When KBC (space group P63/mmc) is calculated with r²SCAN, the me* is 0.30 m_0.
When gold(III) chloride (AuCl3) (space group P21/c) (+3% biaxial strain parallel to (001), zero out-of-plane strain) is calculated with rev-vdW-DF2, the me* is 2.03 m_0.
We ran r²SCAN+rVV10 on InGeSe (space group R-3m) and found that its me* is 0.07 m_0.
We ran r²SCAN+rVV10 on HgCd4Cl8 (space group C2/m) and found that its me* is 0.82 m_0.
We ran r²SCAN on Na2BaTa2O7 (space group I4/mmm) and found that its me* is 0.48 m_0.
When YNbCo2Sb2 (space group Pmn21) is calculated with r²SCAN, the me* is 1.50 m_0.
We ran r²SCAN+rVV10 on PbCdGe2Cl8 (space group P-1) and found that its me* is 0.75 m_0.
We ran GGA-PBEsol on B2Ga2Al3P7 (space group R3m) and found that its me* is 0.41 m_0.
When PrTeI (space group Pmmn) is calculated with r²SCAN+rVV10, the me* is 0.47 m_0.
We ran GGA-PBEsol on InSbS (space group Cm) and found that its me* is 0.18 m_0.
We ran r²SCAN on Li2HfZrPt2Ga2 (space group P-4m2) and found that its me* is 1.70 m_0.
When Dy(SO4)F (space group Pnma) is calculated with r²SCAN, the me* is 1.40 m_0.